Compound; Symmetry; Theory; Result
SrBiAlS4; P21/m, monoclinic; r²SCAN+rVV10; distance to the next valence band 0.16 eV
UNi2Ge2; I4/mmm, tetragonal; r²SCAN+rVV10; "density 10.44 g/cm³; energy above competing phases 15 meV/atom; cohesive energy 5.31 eV/atom; states at Fermi level 0.55 per eV per atom"
Li2FeW2O8; P-1; r²SCAN+U; "nearest neighbours (W–O) 1.76 Å; nearest neighbours (Li–O) 1.99 Å; nearest neighbours (Fe–O) 2.04 Å"
K(NH3)2I; C2/c, monoclinic; HSE; calculated band gap 4.81 eV